First-principles data

MgAu₂CoC (space group P4/mmm) / r²SCAN / cell volume (5 atoms) 72.27 Å³
NaBeAs (space group P6₃/mmc) / PET-OMat-S+D3(BJ) (machine-learned potential) / cell volume 107.6 Å³ / number of atoms in the cell 6
Li₂Mn₂OSe₂ (space group I4/mmm) / r²SCAN / cell volume (Z = 2) 228.6 Å³
YZrIn6 (space group P4/mmm) / r²SCAN / cell volume (Z = 1) 187.4 Å³
Cs₂PbClI₂Br₃ (space group Fmm2) / HSE06 / cell volume 1504 Å³ / number of atoms in the cell 36
ordered HgSe₀.₅Te₀.₅ (space group P4̄m2) / r²SCAN / cell volume (4 atoms) 130.3 Å³ / volume per atom 32.58 Å³
CsRbLiSb (space group P2₁/m) / PET-MAD-S 1.6+D3(BJ) (machine-learned potential) / cell volume 319.1 Å³ / number of formula units Z 2 / volume per atom 39.88 Å³
Li₂PtH₆ (space group Fm3̄m) / PBEsol / cell volume (36 atoms) 288.2 Å³
Cd₃Zn₃S₅Se (space group P3m1) / Stillinger-Weber (force field) / cell volume 273.0 Å³ / number of atoms in the cell 12
LaYB₄C₄ (space group P4/m) / PBE / cell volume 109.7 Å³ / number of formula units Z 1
RbRa₂Ta₃O₁₀ (space group Amm2) / HSE06 / cell volume (Z = 2) 476.8 Å³ / volume per atom 14.90 Å³
Ti3Ru (space group Cmcm) / HSE06 / cell volume 248.7 Å³ / number of formula units Z 4